Task: estimate the PET-OMat-S (machine-learned potential) result for Fe2CoNi in Imm2.
Answer: cell volume (Z = 2) 89.95 Å³

Q: What does DFT (r2SCAN) give for Be₄FeGe in F4̄3m, cubic?
A: The cell volume is 209.1 Å³, the number of atoms in the cell is 24 and the volume per atom is 8.713 Å³.

Task: estimate the DFT (r2SCAN) result for BaSrZr₂O₆ in P4/mmm, tetragonal.
Answer: cell volume 145.9 Å³, number of formula units Z 1 and volume per atom 14.59 Å³

Q: What does r2SCAN+rVV10 give for Li₃B₂Cl₉ in P1̄, triclinic?
A: The cell volume (28 atoms) is 598.9 Å³.

Q: What does MACE-MPA-0 (machine-learned potential) give for TiPtCo₂Si₄ in Pm, monoclinic?
A: The cell volume is 107.8 Å³ and the number of formula units Z is 1.

Task: estimate the DFT (r2SCAN) result for Rb₂TeBr₂Cl₂I₂ in C2/m, monoclinic.
Answer: cell volume (18 atoms) 675.7 Å³

Q: What does DFT (PBEsol) give for LaC₈ in P6/mmm, hexagonal?
A: The cell volume (Z = 1) is 100.4 Å³ and the volume per atom is 11.15 Å³.

Q: What does DFT (r2SCAN) give for K2MgF4 in I4/mmm?
A: The cell volume is 205.7 Å³ and the number of formula units Z is 2.

Task: estimate the rev-vdW-DF2 result for InBNP in Pmm2, orthorhombic.
Answer: cell volume 144.3 Å³ and number of formula units Z 2

Q: What does DFT (r2SCAN) give for Mg₃Cu₃S₄Te₂ in P3m1, trigonal?
A: The cell volume is 269.8 Å³ and the number of atoms in the cell is 12.

Task: estimate the r2SCAN+rVV10 result for Ba2YAlSe5 in P-1.
Answer: cell volume (Z = 2) 524.9 Å³

Q: What does DFT (PBEsol) give for LiNbO3-type ZnTiO₃?
A: The cell volume (hexagonal axes) is 305.5 Å³ and the number of formula units Z is 6.

Q: What does DFT (r2SCAN) give for GaP in P42/mnm?
A: The cell volume (8 atoms) is 170.9 Å³ and the volume per atom is 21.36 Å³.

Task: estimate the MACE-MPA-0 (machine-learned potential) result for Cu₅Co₇ in P3m1, trigonal.
Answer: cell volume (12 atoms) 136.1 Å³ and volume per atom 11.34 Å³

Task: estimate the PET-OMAD-S (machine-learned potential) result for BaCaAuAs in F4̄3m, cubic.
Answer: cell volume (Z = 4) 429.3 Å³

Q: What does r2SCAN+rVV10 give for TlSbP₂S₆ in P2₁, monoclinic?
A: The cell volume (Z = 2) is 484.8 Å³.

Task: estimate the hybrid DFT (HSE06) result for Au3Ni in P63/mmc.
Answer: cell volume (Z = 2) 126.8 Å³

Task: estimate the DFT (PBE) result for MgZn₂CdO₄ in Pm, monoclinic.
Answer: cell volume (8 atoms) 108.0 Å³ and volume per atom 13.50 Å³

Q: What does DFT (PBE) give for LiNbO₃ in Cmcm, orthorhombic?
A: The cell volume is 286.1 Å³ and the number of formula units Z is 4.

Q: What does DFT (PBE) give for rock-salt AgCl in Fm-3m?
A: The cell volume is 174.4 Å³ and the number of atoms in the cell is 8.

Q: What does PET-OMat-S (machine-learned potential) give for BeZnSi₂Sb₂P₂ in C2, monoclinic?
A: The cell volume (Z = 2) is 353.1 Å³.

Task: estimate the SevenNet-0 (machine-learned potential) result for YMg₂ Laves phase.
Answer: cell volume (12 atoms) 311.9 Å³ and volume per atom 25.99 Å³

Q: What does r2SCAN+U give for Sr₇LaCu₄(CO₄)(AsO₄)₇ in Pm, monoclinic?
A: The cell volume (Z = 1) is 776.4 Å³.

Task: estimate the r2SCAN+U result for Sr₁₆LaSc₇W₈O₄₈ in P1̄, triclinic.
Answer: cell volume (Z = 1) 1058 Å³